monoclinic C8H13F2N3O3S in P2_1, monoclinic | r2SCAN+rVV10 | number of 2p electrons per carbon atom in filled states 2.5 | occupied C 2p band center relative to the valence band maximum -5.96 eV | number of 1s electrons per hydrogen atom in filled states 0.6 | occupied H 1s band center relative to the valence band maximum -6.46 eV | number of 2p electrons per oxygen atom in filled states 4.6 | occupied O 2p band center relative to the valence band maximum -4.00 eV
monoclinic Cr2Rh3Pt4(001) in C2/m, monoclinic, 7.6 Å slab | PBEsol (remark: not the ground state) | DOS within ~0.2 eV of EF 1.629 states/eV per atom | spin polarization P close to the Fermi level 18.02 % | highest spin moment of any atom 2.023 Bohr magnetons
BiTeI in P3m1 | r2SCAN+rVV10 | average QTAIM atomic volume of Bi 26.6 Å³ | average QTAIM atomic volume of Te 42.9 Å³ | average QTAIM atomic volume of I 45.7 Å³
bixbyite indium sesquioxide in Ia-3, cubic | r2SCANh | static dielectric constant ε0 10.2
orthorhombic Lu7YO12 in I2_12_12_1, orthorhombic, evaluated at temperature T = 300 K | r2SCAN | frequency at which the normalised accumulated lattice thermal conductivity reaches 50% 48 cm⁻¹ | frequency at which the normalised accumulated lattice thermal conductivity reaches 90% 96 cm⁻¹
BiNb3O9 in P21/m | r2SCAN | number of 2p electrons per oxygen atom in filled states 4.9 | occupied O 2p band center relative to the valence band maximum -2.54 eV
CsTiF5 in Immm | r2SCAN | m*_DOS (electrons) 11 m0 | CB effective density of states at 300 K 9.4e+20 cm⁻³ | CB1–CB2 separation 0.12 eV | valence-band density-of-states effective mass 39 m0 | Nv at 300 K 6e+21 cm⁻³ | energy separation ΔE to the next valence band 0.28 eV
monoclinic Ba2Ni(OH)6 in P2_1/c, monoclinic | r2SCAN+U | ΔHf -1.74 eV/atom
NiP5O14 in P21/c | r2SCAN+U shifted to the HSE06 gap | refractive index n along [010] at λ = 589 nm 1.32 | index of refraction for 589 nm light polarized perpendicular to the bc-plane 1.43 | index of refraction for c-polarized light (589 nm) 1.62
trigonal SrCo2F6 in P-31m, trigonal | r2SCAN+U | number of 3d electrons per cobalt atom in filled states 7.1 | occupied Co 3d band center relative to the valence band maximum -2.13 eV | number of 2p electrons per fluorine atom in filled states 5.8 | occupied F 2p band center relative to the valence band maximum -3.91 eV
tetragonal Y5PdZn4 in P4/mmm, tetragonal | r2SCAN | ΔHf -0.49 eV/atom
beta-WB in Cmcm, Al substituting for B, 1 in 14 | r2SCAN+SOC | DOS within ~0.4 eV of EF 0.359 states/eV per atom